Calculated properties

Task: estimate the DFT (r2SCAN) result for Al2SnO5 [C2/c].
Answer: unit cell volume (32 atoms) 319.7 Å³ and volume per atom 9.990 Å³

Q: What does DFT (PBEsol) give for α-Ti [P63/mmc]?
A: The unit cell volume (2 atoms) is 33.27 Å³.

Q: What does DFT (r2SCAN) give for ZnGa2SiN4 [Pmm2]?
A: The unit cell volume is 87.45 Å³ and the number of atoms in the cell is 8.

Q: What does r²SCAN+U give for sigma-nickel pyrophosphate?
A: The unit cell volume (Z = 2) is 228.8 Å³.

Task: estimate the r²SCAN+D3(BJ)-ATM result for Al2NP [P3m1].
Answer: unit cell volume 59.39 Å³, number of atoms in the cell 4 and volume per atom 14.85 Å³

Q: What does rSCAN give for NaCl-type barium sulfide?
A: The unit cell volume (Z = 4) is 266.5 Å³.

Task: estimate the r²SCAN+D4 result for HfTa2Te6 [P-31m].
Answer: unit cell volume (9 atoms) 257.9 Å³

Q: What does PET-OMat-S (machine-learned potential) give for GdScPb [I4/mmm]?
A: The unit cell volume is 339.5 Å³ and the number of atoms in the cell is 12.

Q: What does hybrid DFT (HSE06) give for ScNb2Pt6Ni3 [C2/m]?
A: The unit cell volume (24 atoms) is 347.8 Å³.

Q: What does vdW-DF-C09 give for HfRu2Ge [Fm-3m]?
A: The unit cell volume (16 atoms) is 240.1 Å³.

Q: What does r²SCAN-L give for PdNiIn [P4/nmm]?
A: The unit cell volume (6 atoms) is 97.56 Å³.

Q: What does DFT (r2SCAN) give for Sb2SO6 [C2/c]?
A: The unit cell volume (36 atoms) is 513.2 Å³ and the volume per atom is 14.26 Å³.

Q: What does PET-OMat-S (machine-learned potential) give for Sc4BiS3 [Pmmm]?
A: The unit cell volume (Z = 1) is 162.4 Å³.

Q: What does PET-MAD-S 1.6 (machine-learned potential) give for Zn8SeTe7 [P-42m]?
A: The unit cell volume is 444.0 Å³ and the number of atoms in the cell is 16.

Q: What does DFT (r2SCAN) give for ZrTi3Ge4Si4 [C2]?
A: The unit cell volume is 373.6 Å³, the number of formula units Z is 2 and the volume per atom is 15.57 Å³.

Task: estimate the r²SCAN+U result for NaCuMnO4 [Pm].
Answer: unit cell volume (Z = 1) 79.73 Å³